At the dielectric-dependent PBE0 level, GaN covered by amorphous Ta<sub>0.8</sub>Zn<sub>0.2</sub>O<sub>2.2</sub> (remark: a learned potential made the glass) shows a calculated insulator band gap of 5.658 eV. At the dielectric-dependent PBE0 level, amorphous BGaO3 on monolayer MoS2 (remark: a learned potential made the glass; this method failed its lab check) shows a calculated insulator band gap of 6.941 eV. According to dielectric-dependent PBE0, Ge covered by amorphous Ga<sub>2</sub>Si<sub>2</sub>O<sub>7</sub> (remark: a learned potential made the glass; this method failed its lab check) has a calculated insulator band gap of 6.837 eV. According to dielectric-dependent PBE0, 1L MoTe<sub>2</sub> covered by amorphous La<sub>0.5</sub>Si<sub>0.5</sub>O<sub>1.5</sub>N<sub>0.17</sub> (remark: a learned potential made the glass; this method failed its lab check) has a calculated insulator band gap of 5.721 eV.